crystal & symmetry & method & result \\
\hline
IrCrCe$_2$P$_2$O$_2$ & No. 115 & r2SCAN meta-GGA & principal EFG component V$_{zz}$ at the Cr site 2.06 ×10²¹ V/m²; chromium electric field gradient (EFG) asymmetry parameter 0.00; absolute value of the nuclear quadrupole coupling constant of chromium 7.46 MHz; highest NQR transition frequency for Cr 3.73 MHz; principal EFG component V$_{zz}$ at the P site 3.94 ×10²¹ V/m² \\
NdCuAl3 & I4mm & r2SCAN meta-GGA & principal EFG component V$_{zz}$ at the Cu site 0.82 ×10²¹ V/m²; copper electric field gradient (EFG) asymmetry parameter 0.00; absolute value of the nuclear quadrupole coupling constant of copper 4.34 MHz; highest NQR transition frequency for Cu 2.17 MHz \\
IrTa$_2$S$_6$ & No. 12 & r²SCAN+rVV10 & principal EFG component V$_{zz}$ at the Ta site -18.9 ×10²¹ V/m²; tantalum electric field gradient (EFG) asymmetry parameter 0.56; absolute value of the nuclear quadrupole coupling constant of tantalum 1451 MHz; highest NQR transition frequency for Ta 301 MHz \\
NaVIO6 & P312 & r2SCAN meta-GGA & principal EFG component V$_{zz}$ at the O site 12.3 ×10²¹ V/m²; oxygen electric field gradient (EFG) asymmetry parameter 0.31; absolute value of the nuclear quadrupole coupling constant of oxygen 7.59 MHz; highest NQR transition frequency for O 2.23 MHz \\
Ag$_4$Mg$_5$Sc & No. 123 & r2SCAN meta-GGA & principal EFG component V$_{zz}$ at the Sc site 1.23 ×10²¹ V/m²; scandium electric field gradient (EFG) asymmetry parameter 0.00; absolute value of the nuclear quadrupole coupling constant of scandium 6.52 MHz; highest NQR transition frequency for Sc 1.40 MHz \\
ZnAu$_5$Sc$_4$ & No. 123 & r2SCAN meta-GGA & principal EFG component V$_{zz}$ at the Zn site -1.76 ×10²¹ V/m²; zinc electric field gradient (EFG) asymmetry parameter 0.00; absolute value of the nuclear quadrupole coupling constant of zinc 5.20 MHz; highest NQR transition frequency for Zn 1.56 MHz \\
HfAg$_2$F$_6$ & No. 189 & r2SCAN meta-GGA & principal EFG component V$_{zz}$ at the Ag site 5.06 ×10²¹ V/m²; silver electric field gradient (EFG) asymmetry parameter 0.00; principal EFG component V$_{zz}$ at the Hf site 7.46 ×10²¹ V/m²; hafnium electric field gradient (EFG) asymmetry parameter 0.00; absolute value of the nuclear quadrupole coupling constant of hafnium 608 MHz; highest NQR transition frequency for Hf 130 MHz \\
AgBiS$_2$O$_8$ & No. 148 & r2SCAN meta-GGA & principal EFG component V$_{zz}$ at the Ag site -1.35 ×10²¹ V/m²; silver electric field gradient (EFG) asymmetry parameter 0.00; principal EFG component V$_{zz}$ at the Bi site -2.42 ×10²¹ V/m²; bismuth electric field gradient (EFG) asymmetry parameter 0.00; absolute value of the nuclear quadrupole coupling constant of bismuth 24.7 MHz; highest NQR transition frequency for Bi 4.11 MHz \\
InSc$_2$AgTe$_4$ & No. 63 & r²SCAN+rVV10 & principal EFG component V$_{zz}$ at the In site -3.15 ×10²¹ V/m²; indium electric field gradient (EFG) asymmetry parameter 0.83; absolute value of the nuclear quadrupole coupling constant of indium 58.8 MHz; highest NQR transition frequency for In 9.23 MHz \\
MnPd8Al2 & C2/m & r2SCAN meta-GGA & principal EFG component V$_{zz}$ at the Mn site -1.89 ×10²¹ V/m²; manganese electric field gradient (EFG) asymmetry parameter 0.34; absolute value of the nuclear quadrupole coupling constant of manganese 15.1 MHz; highest NQR transition frequency for Mn 4.43 MHz; principal EFG component V$_{zz}$ at the Al site -1.04 ×10²¹ V/m²; aluminum electric field gradient (EFG) asymmetry parameter 0.50 \\
Zr2IrP & P21/m & r2SCAN meta-GGA & principal EFG component V$_{zz}$ at the P site -1.31 ×10²¹ V/m²; phosphorus electric field gradient (EFG) asymmetry parameter 0.16 \\
MgCa$_5$N & No. 71 & r²SCAN+rVV10 & principal EFG component V$_{zz}$ at the Mg site 0.89 ×10²¹ V/m²; magnesium electric field gradient (EFG) asymmetry parameter 0.75; absolute value of the nuclear quadrupole coupling constant of magnesium 4.29 MHz; highest NQR transition frequency for Mg 1.18 MHz; principal EFG component V$_{zz}$ at the N site 1.02 ×10²¹ V/m²; nitrogen electric field gradient (EFG) asymmetry parameter 0.51 \\